Calculated properties

Crystal	Space group	Method	Result
TiNb	I4/mmm	HSE06 hybrid DFT	cell volume V (Z = 8) 279.6 Å³
monoclinic Cu2In2SeS3	C2	DFT (PBEsol)	cell volume V (16 atoms) 344.5 Å³; volume per atom 21.53 Å³
monoclinic Ba3HfZr2P6	C2/m	r2SCAN+SOC	cell volume V 596.5 Å³; number of formula units Z 2
Li2CaZrAs4	P4mm	DFT (PBEsol)	cell volume V 148.7 Å³; number of atoms in the cell 8
hexagonal MgHf2Zr6	P-6m2	r2SCAN meta-GGA	cell volume V (Z = 1) 210.0 Å³; volume per atom 23.33 Å³
Li3TaNb2Co3Al3	Cc	DFT (PBEsol)	cell volume V (48 atoms) 637.0 Å³; volume per atom 13.27 Å³
cubic LaPo (lanthanum polonide)	Fm-3m	PET-MAD-S 1.6 (machine-learned potential)	cell volume V 286.1 Å³; number of atoms in the cell 8
orthorhombic LaAt3	Cmcm	r2SCAN+D3(BJ)	cell volume V (Z = 4) 683.5 Å³
bcc gold	-	r2SCAN+rVV10	cell volume V 34.76 Å³; number of atoms in the cell 2
monoclinic BaS3 (barium trisulfide)	C2/m	DFT (PBEsol)	cell volume V 191.5 Å³; number of atoms in the cell 8; volume per atom 23.93 Å³
orthorhombic V15Au	Pmmm	r2SCAN meta-GGA	cell volume V 218.1 Å³; number of formula units Z 1
orthorhombic In2SnO5	Cmcm	DFT (PBEsol)	cell volume V 454.5 Å³; number of formula units Z 4; volume per atom 14.20 Å³